| Compound | Symmetry | Functional | Result |
|---|---|---|---|
| Ru₂Zn₃Sn₂ | Pnma, no. 62 | r2SCAN | nearest neighbours (Zn–Zn) 2.41 Å; nearest neighbours (Ru–Sn) 2.59 Å; nearest neighbours (Ru–Zn) 2.59 Å |
| CeSiBO₅ | P3₁, no. 144 | r²SCAN+U | nearest neighbours (B–O) 1.44 Å; nearest neighbours (Si–O) 1.60 Å; nearest neighbours (Ce–O) 2.39 Å |